Simulation summary

AlS₆Sc₂Y in R3 | r2SCAN shifted to the HSE06 gap | optical absorption edge at 1 μm⁻¹ (direct transitions only): 3.16 eV | calculated absorption onset relative to the band gap: 0.41 eV | optical absorption edge at 10 μm⁻¹ (direct transitions only): 3.33 eV | coefficient of direct absorption for 589 nm light: 0.00 per μm | ideal PCE at 0.5 μm absorber thickness (direct transitions only): 2.6 %